Simulation summary

## FeZnAg2F7 weberite
r2SCAN+U results
average on-site IFC (Ag): 52 N/m
average on-site IFC (Zn): 172 N/m
average on-site IFC (Fe): 336 N/m
average on-site IFC (F): 103 N/m

## HgNaPO4 [Cmcm]
DFT-r2SCAN results
average on-site IFC (Na): 56 N/m
average on-site IFC (Hg): 162 N/m
average on-site IFC (P): 945 N/m
average on-site IFC (O): 315 N/m

## Bi2Ba3 [P-3m1]
r2SCAN+rVV10 results
average on-site IFC (Ba): 44 N/m
average on-site IFC (Bi): 55 N/m

## Sc2Se3 [Fddd]
DFT-r2SCAN results
average on-site IFC (Sc): 115 N/m
average on-site IFC (Se): 106 N/m

## BaZrO3 [Imma]
DFT-r2SCAN results
average on-site IFC (Ba): 91 N/m
average on-site IFC (Zr): 343 N/m
average on-site IFC (O): 154 N/m

## ordered AgIn0.5Ga0.5S2 [I-4]
DFT-r2SCAN results
average on-site IFC (Ag): 44 N/m
average on-site IFC (In): 157 N/m
average on-site IFC (Ga): 175 N/m
average on-site IFC (S): 138 N/m

## Sr3Bi2Te2S4 [R-3m]
r2SCAN+rVV10 results
average on-site IFC (Sr): 84 N/m
average on-site IFC (Bi): 88 N/m
average on-site IFC (Te): 85 N/m
average on-site IFC (S): 72 N/m

## Heusler Rh2MnGe [Fm-3m]
DFT-r2SCAN results
average on-site IFC (Rh): 155 N/m
average on-site IFC (Mn): 175 N/m
average on-site IFC (Ge): 125 N/m